Computed values

ZrRhPdAl (F-43m) was studied in DFT (r2SCAN), where its wavelength (dip in reflectance) equals 500 nm and its reflectance (dip in reflectance) equals 34 %.